compound  symmetry  case  method  remark  result
A15 V$_{3}$Pt  -  +0.75% strain applied along the [110] axis  HISS  -  mean density of states in a window of roughly ±0.2 eV centred on E$_{F}$ 0.815 states/eV per atom; strain energy per atom 0.627 meV/atom; uniaxial stress (tension positive) 2.076 GPa
Co$_{2}$Pt$_{2}$NiAl$_{5}$ intermetallic  Amm2  +2.4% strain applied along the [010] axis  DFT (PBEsol)  -  mean density of states in a window of roughly ±0.2 eV centred on E$_{F}$ 0.480 states/eV per atom; spin polarisation of the electronic states near the Fermi level 6.39 %; strain energy per atom 1.713 meV/atom; uniaxial stress (tension positive) 2.225 GPa
MgHf$_{2}$Ni$_{4}$Al intermetallic  P$\bar{3}$m1  -0.5% (10$\bar{1}$0) biaxial strain  DFT (r2SCAN)  -  mean density of states in a window of roughly ±0.2 eV centred on E$_{F}$ 0.601 states/eV per atom; strain energy per atom 0.585 meV/atom; mean in-plane normal stress in the tension-positive convention -1.181 GPa
SrPd$_{2}$Au intermetallic  R$\bar{3}$m  -  WC  -  mean density of states in a window of roughly ±0.2 eV centred on E$_{F}$ 0.406 states/eV per atom; average Fermi velocity 7.266 10⁵ m/s
Pt$_{2}$AgGa$_{2}$ intermetallic  P4/mbm  (100) surface, slab thickness = 11.1 Å  TASK  -  mean density of states in a window of roughly ±0.2 eV centred on E$_{F}$ 0.256 states/eV per atom
iron silicide FeSi  P6$_{3}$/mmc  initially wurtzite  DFT (r2SCAN)  -  mean density of states in a window of roughly ±0.2 eV centred on E$_{F}$ 0.723 states/eV per atom; average Fermi velocity 3.947 10⁵ m/s; spin polarisation of the electronic states near the Fermi level -51.44 %; maximum spin magnetic moment on a single atom 2.000 μ_B
aluminum niobium carbide AlNbC$_{2}$  R$\bar{3}$m  (11$\bar{2}$0) surface, slab thickness = 6.2 Å  WC  doubtful  mean density of states in a window of roughly ±0.2 eV centred on E$_{F}$ 0.181 states/eV per atom
CsMnF6  R-3m  on the lattice of CsReF6  DFT (PBEsol)  doubtful: the average over energy may be far from the value at the Fermi level itself, and can even change the other way  mean density of states in a window of roughly ±0.2 eV centred on E$_{F}$ 0.977 states/eV per atom
TcBa₂Se₄  No. 139  -1.2% biaxial strain parallel to (100)  DFT (r2SCAN)  -  mean density of states in a window of roughly ±0.2 eV centred on E$_{F}$ 0.597 states/eV per atom; strain energy per atom 2.388 meV/atom; mean in-plane normal stress in the tension-positive convention -1.072 GPa
ZrV$_{2}$Mo$_{3}$ intermetallic  Cmmm  -  DFT-LDA  -  mean density of states in a window of roughly ±0.2 eV centred on E$_{F}$ 0.995 states/eV per atom
ScRh$_{2}$Ag intermetallic  P4/mmm  -  DFT (PBEsol)  -  mean density of states in a window of roughly ±0.2 eV centred on E$_{F}$ 1.211 states/eV per atom; average Fermi velocity 2.988 10⁵ m/s; Voigt–Reuss–Hill shear modulus 69.66 GPa; modulus of elasticity (Hill average) 184.3 GPa; c$_{11}$ 236.6 GPa; c$_{12}$ 134.1 GPa
nickel selenide Ni$_{2}$Se$_{3}$  R$\bar{3}$  ε$_{biax}$ = -1.5% in the (0001) plane, all other strains zero  hybrid DFT (HSE06)  -  mean density of states in a window of roughly ±0.2 eV centred on E$_{F}$ 0.334 states/eV per atom